{"compound": "BaPuO4", "space_group": "#57", "method": "r²SCAN shifted to the HSE06 gap", "refractive index at 589 nm (along a)": 2.20, "refractive index at 589 nm (along b)": 2.32, "refractive index at 589 nm (along c)": 2.53}
{"compound": "WPd3", "space_group": "#139", "system": "at 2.5 gigapascals", "method": "r2SCAN", "lowest optical phonon at the zone centre (negative if imaginary) [cm⁻¹]": 122.7}
{"compound": "CuMnTeO6", "space_group": "#102", "method": "r²SCAN+U", "net moment [μB/atom]": 0.22}
{"compound": "PdSi3As2", "space_group": "#1", "method": "r2SCAN", "elastic constant (C24) [GPa]": -21.0, "elastic constant (C25) [GPa]": -20.0, "elastic constant (C26) [GPa]": 6.6, "elastic constant (C34) [GPa]": 11.4, "elastic constant (C35) [GPa]": 13.9, "elastic constant (C36) [GPa]": -5.2}
{"compound": "WSi2(110) grown on Bi2Te3(0001)", "method": "r²SCAN+rVV10", "shortest distance across [Å]": 2.76}
{"compound": "FeCo2Pt8", "space_group": "#12", "method": "r2SCAN", "sizes of spin moments (with spin-orbit coupling, Fe) [μB]": 3.46, "sizes of spin moments (with spin-orbit coupling, Co) [μB]": 2.24, "sizes of spin moments (with spin-orbit coupling, Pt) [μB]": 0.31, "net spin moment (with spin-orbit coupling) [μB per formula unit]": 10.00}
{"compound": "WRu2Ir", "space_group": "#40", "method": "r2SCAN", "states at the Fermi level [per eV per atom]": 0.63}
{"compound": "ZrTiS6", "space_group": "#6", "method": "r²SCAN+rVV10", "mean electron mass [m_e]": 1.00}
{"compound": "Cu2HgSiSe4", "space_group": "Pmn21", "system": "La on Hg's site, in the growth that favours it most", "method": "r²SCAN with HSE06 band edges", "formation energy with Fermi level in mid gap [eV]": 1.28}
{"compound": "Ce2Re2Si2C", "space_group": "#12", "method": "r2SCAN", "mean Bader charge (Ce) [e]": 1.51, "mean Bader charge (Re) [e]": -0.37, "mean Bader charge (Si) [e]": -0.44, "mean Bader charge (C) [e]": -1.41}
{"compound": "TiSb2Rh9", "space_group": "P-3m1", "method": "PBEsol", "energy of formation [eV/atom]": -0.38}
{"compound": "Td-WTe2 contact to 1L α-In2Se3 (octahedral In down)", "method": "r²SCAN+rVV10 with HSE06 band edges", "remark": "this method failed a lab check: a barrier's change between two contacts, against spectra", "electron barrier [eV]": -0.143, "hole barrier [eV]": 1.68}